First-principles data

Ba2Au7Ga12 intermetallic (P-3) by r2SCAN meta-GGA → formation energy relative to the convex hull 37 meV/atom, E_coh 3.34 eV atom⁻¹, DOS(EF) 0.37 per eV per atom, bare Sommerfeld coefficient 18.3 mJ/(mol K²), ρ 9.74 g/cm^3, heat of formation with spin-orbit effects included -0.397 eV atom⁻¹